{"compound": "tetragonal Ca2Bi", "space_group": "I4/mmm, No. 139", "system": "(001) surface plane, Ca-terminated, with Bi beneath", "method": "r2SCAN+rVV10", "change in distance of the outermost Ca atoms from the slab midplane on relaxation [angstrom]": -0.11}
{"compound": "tetragonal La2InGe2", "space_group": "P4/mbm, No. 127", "system": "(210) surface plane, terminated by half a layer of In, with Ge beneath", "method": "r²SCAN", "change in distance of the outermost In atoms from the slab midplane on relaxation [angstrom]": -0.22}
{"compound": "rutile-type zinc fluoride", "system": "(101) surface plane, F-terminated, with Zn beneath", "method": "r²SCAN", "change in distance of the outermost F atoms from the slab midplane on relaxation [angstrom]": -0.06}
{"compound": "hexagonal SrHgPb", "space_group": "P63mc, No. 186", "system": "(10-10) surface plane, terminated by half a layer of Sr, with HgPb beneath", "method": "r²SCAN", "change in distance of the outermost Sr atoms from the slab midplane on relaxation [angstrom]": -0.41}
{"compound": "rhombohedral La3YO6", "space_group": "R-3, No. 148", "system": "(10-11) surface plane, terminated by half a layer of Y, with O beneath", "method": "r²SCAN", "change in distance of the outermost Y atoms from the slab midplane on relaxation [angstrom]": 0.03}
{"compound": "thenardite-type silver sulfate", "system": "(010) surface plane, terminated by 2 O, with Ag beneath", "method": "r²SCAN", "change in distance of the outermost O atoms from the slab midplane on relaxation [angstrom]": -0.01}
{"compound": "monoclinic Ba2Ni2ClF7", "space_group": "P21/m, No. 11", "system": "(100) surface plane, terminated by 2 F, with 2 F and Ba beneath", "method": "r2SCAN+U", "change in distance of the outermost F atoms from the slab midplane on relaxation [angstrom]": -0.08}
{"compound": "ZnNi4O8", "space_group": "R-3m", "system": "(0001) surface, ending in half a plane of Zn over 4 O", "method": "r²SCAN", "change in distance of the outermost Zn atoms from the slab midplane on relaxation [angstrom]": -0.26}
{"compound": "orthorhombic LaNi", "space_group": "Cmcm, No. 63", "system": "(110) surface plane, La-terminated, with Ni beneath", "method": "r²SCAN", "change in distance of the outermost La atoms from the slab midplane on relaxation [angstrom]": -0.04}
{"compound": "Y2Si4CN6", "space_group": "P21/c", "system": "(010) surface, ending in Si over 2 N", "method": "r²SCAN", "change in distance of the outermost Si atoms from the slab midplane on relaxation [angstrom]": -0.41}
{"compound": "LaScSb", "space_group": "I4/mmm", "system": "(001) surface, ending in La over Sb", "method": "r2SCAN+rVV10", "change in distance of the outermost La atoms from the slab midplane on relaxation [angstrom]": -0.20}
{"compound": "monoclinic Lu2Si2O7 (lutetium pyrosilicate)", "space_group": "C2/m, No. 12", "system": "(111) surface plane, O-terminated, with LuO beneath", "method": "r²SCAN", "change in distance of the outermost O atoms from the slab midplane on relaxation [angstrom]": -0.25}
{"compound": "hexagonal GeSb2Te4", "space_group": "R-3m", "system": "(0001) surface, ending in Te over Sb", "method": "r2SCAN+rVV10", "change in distance of the outermost Te atoms from the slab midplane on relaxation [angstrom]": -0.01}
{"compound": "hexagonal BaAuAs", "space_group": "P63/mmc, No. 194", "system": "(10-12) surface plane, AuAs-terminated, with 2 Ba beneath", "method": "r2SCAN+rVV10", "change in distance of the outermost Au atoms from the slab midplane on relaxation [angstrom]": -0.28, "change in distance of the outermost As atoms from the slab midplane on relaxation [angstrom]": -0.12}
{"compound": "orthorhombic TaCoB2", "space_group": "Pnma, No. 62", "system": "(101) surface plane, terminated by 2 Co, with 2 B beneath", "method": "r²SCAN", "change in distance of the outermost Co atoms from the slab midplane on relaxation [angstrom]": -0.07}
{"compound": "tetragonal Rh3P2", "space_group": "P-4m2, No. 115", "system": "(100) surface plane, terminated by half a layer of RhP, with Rh2P beneath", "method": "r²SCAN", "change in distance of the outermost Rh atoms from the slab midplane on relaxation [angstrom]": -0.21, "change in distance of the outermost P atoms from the slab midplane on relaxation [angstrom]": -0.21}